First-principles data

crystal; symmetry; theory; remark; result
Ni7Ta; Fm-3m, No. 225; MACE-MPA-0 (machine-learned potential); -; "unit cell volume 375.9 Å³; number of atoms in the cell 32"
Co4HfSi4Zr; Cmmm, No. 65; GGA-PBE; -; "volume of the unit cell 268.9 Å³; number of atoms in the cell 20; volume per atom 13.44 Å³"
AlGa4Sb6Sc; P3m1, No. 156; vdW-DF2; -; "unit-cell volume 405.5 Å³; number of formula units Z 1"
cuprous cyanide; P6mm, No. 183; PBEsol+D3(BJ); -; "unit cell volume 40.45 Å³; number of atoms in the cell 3; volume per atom 13.48 Å³"
rock-salt yttrium mononitride; Fm-3m, No. 225; LAK; -; unit cell volume (Z = 4) 120.4 Å³
Cs2SnF2I4; I4/mmm; PET-OMat-S (machine-learned potential); -; unit-cell volume (Z = 2) 786.9 Å³
Li2S3Ti; Imm2, No. 44; r2SCAN+rVV10; -; "cell volume 196.2 Å³; number of atoms in the cell 12"
HfN4Si2; I-42d, No. 122; GFN1-xTB (tight binding); doubtful: it relaxed to a cell whose proportions differ from the given one's by over 8%; "conventional cell volume 323.5 Å³; number of atoms in the cell 28"
K3S6Sc2Tl; C2/m, No. 12; HSE; -; unit-cell volume (Z = 2) 572.4 Å³
KBi3O4Cl2; Amm2; HSE; -; "conventional cell volume 397.4 Å³; number of formula units Z 2"
Ti3Se5S; P31m; rVV10; -; "unit-cell volume (9 atoms) 198.2 Å³; volume per atom 22.02 Å³"
Pt2NiSi3; R3m; PET-OMat-S (machine-learned potential); -; "unit cell volume (hexagonal axes, 18 atoms) 281.4 Å³; volume per atom 15.63 Å³"
BiGaO3; I4/mcm, No. 140; r²SCAN; -; volume of the unit cell (Z = 4) 230.2 Å³
AlGaIn2P3Sb; Pmm2, No. 25; GGA-PBEsol; -; "volume of the unit cell 197.5 Å³; number of formula units Z 1; volume per atom 24.69 Å³"
CuRhZr4; P4/mmm, No. 123; r²SCAN; -; volume of the unit cell (Z = 1) 116.3 Å³
Li5O12Ru4; P2/m, No. 10; r²SCAN; -; volume of the unit cell (Z = 1) 218.6 Å³